DFT results

r2SCAN meta-GGA predicts that TiRe3N2 (space group P6_3/mmc) (rich: N) has a surface energy of the lowest termination of the easiest face at the N-rich limit of 1.53 J/m² and a work function of the lowest termination of the easiest face at the N-rich limit of 5.75 eV.